{"formula": "Ca2BiF (calcium bismuth fluoride)", "sg": "P21/c", "xc": "self-consistent phonons (a learned potential corrected by r2SCAN, on DFT's structure as the potential relaxed it when warm)", "vibrational free energy at 300 K by SCPH in a potential corrected to r2SCAN [meV per atom]": -28.6, "volume at 300 K by SCPH in a potential corrected to r2SCAN [Å³ per atom]": 26.78, "anharmonicity σ at 300 K by SCPH in a potential corrected to r2SCAN": 0.271}